{"compound": "FrVCl₃", "space_group": "P6₃/mmc, #194", "method": "r2SCAN+U+rVV10", "in-plane (ab) electron effective mass [m0]": 6.3, "me* along c [m0]": 3.6}
{"compound": "RbKS", "space_group": "Pnma, #62", "system": "hole carriers", "method": "r2SCAN+SOC", "Seebeck coefficient S at T = 600 K and doping concentration 1e+18 cm⁻³ [μV K⁻¹]": 797, "Seebeck coefficient S at T = 600 K and doping concentration 1e+19 cm⁻³ [μV K⁻¹]": 598, "Seebeck coefficient S at T = 600 K and doping concentration 1e+20 cm⁻³ [μV K⁻¹]": 402, "Seebeck coefficient S at T = 600 K and doping concentration 1e+21 cm⁻³ [μV K⁻¹]": 215}